Computed values

r2SCAN predicts that monoclinic Co4GeSi3 (#4) has a unit-cell volume of 174.1 Å³, a number of formula units Z of 2 and a volume per atom of 10.88 Å³.

r2SCAN predicts that Tl3SnF5 (Cmcm) has a volume of the unit cell of 785.2 Å³ and a number of atoms in the cell of 36.

SevenNet-l3i5+D3(BJ) (machine-learned potential) predicts that monoclinic Zn2SrF6 (#12) has a unit-cell volume of 271.2 Å³ and a number of atoms in the cell of 18.

PBEsol predicts that AuGaTe2 (P-3m1) has a unit cell volume of 96.59 Å³ and a number of formula units Z of 1.

r2SCAN predicts that orthorhombic HfThAsTe2 (#63) has a cell volume (Z = 4) of 555.0 Å³ and a volume per atom of 27.75 Å³.

r2SCAN predicts that hexagonal RuAgNb (#194) has a unit cell volume (6 atoms) of 97.13 Å³.

r2SCAN-L gives trigonal In3As2Sb (#156) a unit-cell volume of 185.8 Å³ and a number of atoms in the cell of 6.

r2SCAN+U predicts that hexagonal Mo3IrLiO8 (#186) has a unit cell volume of 281.6 Å³, a number of formula units Z of 2 and a volume per atom of 10.83 Å³.

r2SCAN gives orthorhombic SnSr3Se2S2 (#42) a cell volume V of 922.2 Å³ and a number of atoms in the cell of 32.

PET-MAD-S 1.6 (machine-learned potential) gives A15 PbNb3 (#223) a unit cell volume (8 atoms) of 154.1 Å³.

r2SCAN+D3(BJ) predicts that C10H4N4S4 (P21/c) has a unit-cell volume of 564.7 Å³ and a number of atoms in the cell of 44.

HSE06 predicts that orthorhombic AcLaBa2O4Br2 (#38) has a volume of the conventional unit cell of 501.8 Å³ and a number of formula units Z of 2.

BEEF-vdW gives trigonal In8N5P3 (#156) a unit cell volume (Z = 1) of 317.4 Å³.

PBEsol gives tetragonal Pd2LiH2 (#139) a volume of the conventional unit cell (10 atoms) of 94.50 Å³.

r2SCAN gives Mn5Co2Al (P4/mmm) a cell volume of 104.9 Å³ and a number of atoms in the cell of 8.

r2SCAN predicts that CdBe4S3Se2 (R3m) has a unit-cell volume (hexagonal axes, 30 atoms) of 526.6 Å³ and a volume per atom of 17.55 Å³.

optPBE-vdW predicts that Ta8Ag (I4/mmm) has a unit cell volume of 329.8 Å³, a number of atoms in the cell of 18 and a volume per atom of 18.32 Å³.

rigid-ion Morse (force field) predicts that cubic Co2SiO4 (#227) has a volume of the unit cell of 542.8 Å³ and a number of formula units Z of 8.

r2SCAN gives rhombohedral Ga3RuMg2 (#166) a conventional cell volume (hexagonal axes) of 294.9 Å³ and a number of atoms in the cell of 18.

HSE06 gives tetragonal NaCsPo (#129) a volume of the unit cell of 261.6 Å³, a number of atoms in the cell of 6 and a volume per atom of 43.60 Å³.

r2SCAN predicts that monoclinic AlMgNaSe3 (#15) has a conventional cell volume (24 atoms) of 587.8 Å³.

vdW-DF3-opt2 gives rhombohedral HfLi2I6 (#148) a conventional cell volume (hexagonal axes) of 905.7 Å³ and a number of formula units Z of 3.

MACE-MPA-0 (machine-learned potential) predicts that monoclinic Al2GaInP2Sb2 (#3) has a cell volume of 210.5 Å³ and a number of formula units Z of 1.

r2SCAN predicts that rhombohedral AgPt3 (#166) has a unit cell volume (hexagonal axes, 12 atoms) of 187.8 Å³.